Calculated properties

We ran r2SCAN on Zr₃Zn₂ (C2/m) and found that its mean Bader effective charge QB of Zr is 0.81 e and its mean Bader effective charge QB of Zn is -1.19 e.